| Crystal | Space group | Theory | Energy separation ΔE to the next valence band [eV] |
|---|---|---|---|
| Ba4PtTi2O10 | Cmce | DFT (r2SCAN) | 0.00 |
| RaPr2PdO5 | P4/mbm | DFT (r2SCAN) | 0.00 |
| C15H14BrNO | P-1, triclinic | r2SCAN+rVV10 | 0.02 |
| KHgInF6 | P-31c, trigonal | DFT (r2SCAN) | 0.00 |
| antiperovskite rubidium auride oxide | Pm-3m, cubic | r2SCAN+rVV10 | 0.00 |
| CuHg2GaS4 | I-4, tetragonal | DFT (r2SCAN) | 0.00 |
| C8H3Cl3N2O2 | P-1, triclinic | r2SCAN+rVV10 | 0.01 |
| C11H7N | P2_1, monoclinic | r2SCAN+rVV10 | 0.00 |
| AgAlGeO4 | I-4, tetragonal | DFT (r2SCAN) | 0.60 |
| CaCeAg2Cl8 | P2/m, monoclinic | r2SCAN+rVV10 | 0.18 |
| CsSr2Cl5 | Immm, orthorhombic | r2SCAN+rVV10 | 0.13 |
| RbTl2HCl4 | Fmm2 | r2SCAN+rVV10 | 0.00 |
| Li2ZrSe3 | C2/m | DFT (r2SCAN) | 0.00 |
| KTl2InBr6 | R-3, rhombohedral | r2SCAN+rVV10 | 0.15 |
| NaLiHSiB3O8 | P21/c | DFT (r2SCAN) | 0.00 |
| Cs3AcNb2O8 | P-3m1, trigonal | DFT (r2SCAN) | 0.00 |
| Cs3Ca2Br4Cl3 | Immm, orthorhombic | r2SCAN+rVV10 | 0.00 |
| Ba2WO5 | Pnma, orthorhombic | DFT (r2SCAN) | 0.00 |
| K2ScIO6 | R-3m, rhombohedral | DFT (r2SCAN) | 0.42 |
| CeZnAsN | R-3m | DFT (r2SCAN) | 0.00 |
| Na2NiH6 | Fm-3m, cubic | DFT (r2SCAN) | 0.00 |
| RbSc(SeO3)2 | P6_3mc, hexagonal | DFT (r2SCAN) | 0.05 |
| WMoO6 | P2_1/c, monoclinic | DFT (r2SCAN) | 0.00 |
| C12H11BrO4 | P-1 | r2SCAN+rVV10 | 0.00 |
| SrCoIO6 | P312, trigonal | DFT (r2SCAN) | 0.01 |
| CaZn2F6 | P-31m | DFT (r2SCAN) | 0.00 |
| PdIBr | P2_1/c, monoclinic | r2SCAN+rVV10 | 0.09 |
| C19H24Cl2N2O9 | P1, triclinic | r2SCAN+rVV10 | 0.04 |
| C9H8O | P2_1/c, monoclinic | r2SCAN+rVV10 | 0.00 |
| Zn3GaAlSe6 | R3 | DFT (r2SCAN) | 0.02 |
| CsMg3ZnAs3 | Pmm2 | r2SCAN+rVV10 | 0.01 |
| ReGaSi | P4/nmm, tetragonal | DFT (r2SCAN) | 0.06 |